When C1 Pt1 Sc3 in Imma, #74 is calculated with DFT-r2SCAN, the colour CIELAB (L*) is 72, the colour CIELAB (a*) is -5, the colour CIELAB (b*) is 1 and the colour CIELAB (C*) is 5.